Calculated properties

HSE06+D3 run on Na2Ti6O13 (C2/m) finished: theoretical VBM–CBM gap = 4.77 eV; vs expt.: band gap 3.5 eV (powder)
r²SCAN run on ZrFe3Ge2 (No. 59) finished: maximum on-site magnetic moment = 2.99 Bohr magnetons, magnetization = 0.81 T, unsigned degree of spin polarisation at EF = 0.00 %, energetic preference for ferromagnetism over the lowest-lying alternative ordering = -31 meV per magnetic atom